P4/mmm PdHg(111) on I41/amd WB(112) was studied in r2SCAN+rVV10, where its work of separation equals 2.80 J/m², its shortest distance across equals 2.17 Å and its contact potential equals -0.31 eV. Within r2SCAN+rVV10, PrHg (110) on top of GeSb<sub>2</sub>Te<sub>4</sub> (0001) is found to have a shortest distance across of 2.75 Å and an interface dipole of -1.06 eV. monoclinic Cd<sub>2</sub>OBrF [C2/m] was studied in r2SCAN meta-GGA, where its nearest neighbours (Cd–O) equals 2.13 Å, its nearest neighbours (Cd–F) equals 2.26 Å and its nearest neighbours (Cd–Br) equals 2.83 Å. Within r2SCAN meta-GGA, a (11-20)-oriented surface of rhombohedral Ba<sub>3</sub>W<sub>2</sub>O<sub>9</sub> [R-3c] (top layer Ba<sub>3</sub>O<sub>2</sub>, then O, from the bulk band edges) is found to have a surface electron affinity of 0.58 eV. orthorhombic V<sub>13</sub>Ga<sub>3</sub> [Amm2] was studied in r2SCAN meta-GGA, where its net magnetic moment equals 0.00 μB/atom. tetragonal CuN<sub>3</sub> [I4<sub>1</sub>/amd] was studied in r2SCAN + spin-orbit coupling (remark: The undoped crystal's own electrons and holes change the coefficient by 10 μV/K or more up to 10¹⁸ per cm³ at 900 K, and the second set's often at heavier doping and lower temperature too. Those values hang on the gap, and on giving electrons and holes the same relaxation time. r2SCAN usually makes a gap too narrow. HSE06 gives these bands a gap of 2.03 eV), where its undoped Seebeck coefficient with scattering by density of states (600 K) equals -450 μV/K and its undoped Seebeck coefficient with scattering by density of states (900 K) equals -195 μV/K. Within PBEsol+DMFT, tetragonal BaTiRuAs<sub>2</sub> [I-4m2] is found to have a theoretical band gap of 0.00 eV. orthorhombic RhPd<sub>2</sub>PtGe<sub>2</sub> [Pmc2<sub>1</sub>] was studied in r2SCAN meta-GGA, where its unscreened plasma energy of free electrons equals 3.10 eV, its least unscreened plasma energy over polarisations equals 2.16 eV, its lowest plasmon equals 17.73 eV, its sunlight absorbed by an opaque piece equals 44 %, its daylight through a 10 nm film equals 24 % and its width of hyperbolic range equals 0.00 eV. hexagonal Ga<sub>4</sub>Sb<sub>3</sub>As [P6<sub>3</sub>mc] was studied in r2SCAN+rVV10, where its volume equals 26.9 Å³/atom. Within r2SCAN+rVV10, a (10-11)-oriented surface of trigonal CaMgTe<sub>2</sub> [P-3m1] is found to have a surface energy of 0.60 J/m2. Within r2SCAN meta-GGA, SrCeN2 [R-3m] is found to have a mean on site force constant (Sr) of 104 N/m, a mean on site force constant (Ce) of 219 N/m and a mean on site force constant (N) of 90 N/m. Within r2SCAN meta-GGA, Sc4NiRu2 [R-3m] is found to have an absorption of a small sphere in water (400 to 700 nm) of 16 μm²/μm³ and an absorption of a small sphere in water (700 to 1350 nm) of 5.3 μm²/μm³. tetragonal Ca<sub>2</sub>YIr<sub>4</sub>Ge<sub>4</sub> [I-42m] was studied in r2SCAN meta-GGA, where its resistivity times mean free path equals 32.9 10⁻¹⁶ Ω m², its resistivity times mean free path, along the best axis equals 29.9 10⁻¹⁶ Ω m², its resistivity times mean free path, along the worst axis equals 40.8 10⁻¹⁶ Ω m² and its spin polarisation of the current, negative for the minority spin equals 0.00 %. orthorhombic La<sub>3</sub>Pd<sub>3</sub>Pt [Imm2] was studied in r2SCAN meta-GGA (remark: metallic, and in good metals electrons carry most of the heat), where its bulk over shear modulus equals 4.32, its longitudinal sound speed equals 3.40 km/s, its transverse sound speed equals 1.43 km/s, its mean sound speed equals 1.62 km/s, its Debye temperature equals 166 K and its minimum lattice thermal conductivity equals 0.41 W/(m K). Si (110) on a Lu<sub>2</sub>WO<sub>6</sub> (001) substrate was studied in r2SCAN+rVV10 with HSE06 band edges, where its valence offset (film less substrate) equals 3.77 eV and its conduction offset (film less substrate) equals 0.14 eV. monoclinic CuAg<sub>5</sub>Ga<sub>4</sub> [C2/m] was studied in r2SCAN meta-GGA, where its unscreened plasma energy of free electrons equals 5.83 eV, its least unscreened plasma energy over polarisations equals 4.50 eV, its lowest plasmon equals 11.25 eV, its plasmonic quality −ε1/ε2 at 633 nm equals 0.95, its sunlight absorbed by an opaque piece equals 22 % and its daylight through a 10 nm film equals 18 %. Within r2SCAN meta-GGA, tetragonal BaMg<sub>2</sub>NiIn [P4/mmm] is found to have a permittivity at 633 nm (ε1) of 10 and a permittivity at 633 nm (ε2) of 22. Within r2SCAN+rVV10 shifted to the HSE06 gap, PmInSnBr6 [P-31c] (remark: 4f levels left out) is found to have an onset of direct absorption at 1 per μm of 3.48 eV, a theoretical onset above band gap of 0.18 eV, an onset of direct absorption at 10 per μm of 3.75 eV, a direct absorption at 589 nm of 0.00 per μm and an efficiency of an ideal solar cell 0.5 μm thick by direct absorption of 1.3 %. Within r2SCAN+U, monoclinic LiAg<sub>3</sub>Mn<sub>2</sub>O<sub>6</sub> [C2/m] is found to have an energy above hull of 0.0 meV/atom and a density of 6.53 g/cm³. rhombohedral SrPbF<sub>6</sub> [R-3] (+2.25% shear strain between [1-100] and [11-20]) was studied in GGA-PBEsol (remark: without LO-TO splitting), where its highest zone-center phonon frequency equals 541 cm-1. NiF<sub>2</sub> (110) on top of 4H SiC (10-10) was studied in r2SCAN+rVV10, where its work of separation equals 1.91 J/m², its shortest distance across equals 1.62 Å and its interface dipole equals 1.73 eV. tetragonal HfZrN<sub>2</sub>O [I4mm] was studied in r2SCAN meta-GGA, where its formation energy equals -2.47 eV/atom. The (010) surface of Cu2ZnSiSeS3 [Cm] (ending in CuS over ZnSiSeS) was studied in r2SCAN meta-GGA, where its surface energy equals 0.60 J/m2. Within r2SCAN shifted to the HSE06 gap, trigonal CsHo(SeO<sub>4</sub>)<sub>2</sub> [P-3] (remark: 4f levels left out) is found to have an onset of direct absorption at 1 per μm of 6.80 eV, a theoretical onset above band gap of 0.57 eV, an onset of direct absorption at 10 per μm of 7.30 eV, a direct absorption at 589 nm of 0.00 per μm and an efficiency of an ideal solar cell 0.5 μm thick by direct absorption of 0.0 %.